First-principles data

r2SCAN+D3(BJ) gives NbWS2Se2 [C2/m] an average spacing between neighboring layers of 6.335 Å.